Formula & Space group & Method & Remark & net magnetisation per formula unit [μB] \\
\hline
LuHfF7 & Imm2 & r2SCAN meta-GGA & - & 0.00 \\
CoFe intermetallic & R$\bar{3}$m, no. 166 & HSE06 hybrid DFT & - & 4.99 \\
CdSiAs2 & P-4m2 & r2SCAN+rVV10 & - & 0.00 \\
SrAg2O4 & I41/a & DFT (PBEsol) & - & 0.00 \\
barium lutetium oxide BaLu$_{2}$O$_{4}$ & Pnma, no. 62 & r2SCAN+rVV10 & - & 0.00 \\
AgCu15Zn8Si8S32 & P1 & r2SCANh & - & 0.00 \\
cesium gallium rhenium nitride Cs$_{2}$GaReN$_{4}$ & I$\bar{4}$, no. 82 & r2SCAN+rVV10 & - & 0.00 \\
La$_{2}$Ni$_{2}$Sn intermetallic & Immm, no. 71 & r2SCAN meta-GGA & - & 0.00 \\
CeTaC2 & Fd-3m & r2SCAN meta-GGA & - & 0.00 \\
K$_{14}$Cu$_{30}$Au$_{15}$ intermetallic & P4/mmm, no. 123 & r2SCAN meta-GGA & - & 0.00 \\
cadmium iron oxide CdFe$_{3}$O$_{4}$ & Fmmm, no. 69 & DFT (PBE) & not the ground state & 9.26 \\
gold thorium telluride AuThTe & P4/nmm, no. 129 & r2SCAN+rVV10 & - & 0.13 \\